First-principles data

crystal	symmetry	case	method	remark	result
Ru3Ta2	#139	-	PBEsol	-	electronic density of states near the Fermi level (within about 0.2 eV) 0.721 states/eV per atom; direction-averaged Drude plasma frequency 2.676 eV; free-carrier plasma energy in the ab plane 3.002 eV; Drude plasma energy ħω_p along the c axis 1.861 eV; directionally averaged resistivity–mean free path product 19.72 10⁻¹⁶ Ω m²; ρλ perpendicular to the c-axis 15.73 10⁻¹⁶ Ω m²
Cd4BaGeSi2	#123	-	r²SCAN	-	B0 57 GPa
Ag3SrF6	#65	-	r²SCAN	-	DOS effective mass md* of the conduction band 21 m_e; Nc at 300 K 2.3e+21 cm⁻³; spacing of the two lowest conduction bands in the spin channel of the CBM 1.55 eV; hole mass 7.9 m_e; effective hole mass for density of states calculations 8.1 m_e; hole effective density of states (Nv) at 300 K 5.8e+20 cm⁻³
Ni4Y3Ge4	#71	-	r²SCAN	-	closest Ni–Ge contact distance 2.30 Å; closest Y–Ge contact distance 3.01 Å; closest Y–Ni contact distance 3.04 Å
CaB2F8	#164	+1.6% (0001) biaxial strain	r2SCAN+rVV10	-	effective mass of electrons 0.85 m_e
R-3m Ti5Al2C3(0001) on Fm-3m MgSe(100)	-	-	r2SCAN+rVV10 with HSE06 band edges	this method failed a lab check: a barrier's change between two metals on one substrate	electron barrier height -0.35 eV; hole barrier height 2.88 eV
CuCa4	#12	-	phonons alone in r2SCAN, at 300 K	-	electron λ_mfp (300 K, r2SCAN) 10.8 nm
La2SiO4Se	#57	Vac_Se, in the growth regime where the defect forms most readily	r2SCAN with HSE06 band edges	further charges may be stable	E_form (EF at midgap) 1.27 eV
PuLa2K3S6	#12	-	r2SCAN+rVV10 shifted to the HSE06 gap	-	threshold energy for direct absorption of 1 per micrometer 2.94 eV; calculated excess of the optical onset over the energy gap 0.31 eV; threshold energy for direct absorption of 10 per micrometer 4.47 eV; 589 nm absorption coefficient due to k-conserving transitions 0.00 per μm; ideal PCE at 0.5 μm absorber thickness (direct transitions only) 2.9 %
Cr2Rb3CsO8	#164	-	r²SCAN	-	electron effective mass in the ab plane 6.3 m_e; electron effective mass along c 7.2 m_e
PtRh4Y5	#123	-	r²SCAN	-	(ρλ)_max (worst transport axis) 18.3 ×10⁻¹⁶ Ω m²
a-Ge42Sb19Se39 (at.%)	-	-	r2SCAN with HSE06's shift	a learned potential made the glass	n at 1550 nm 4.164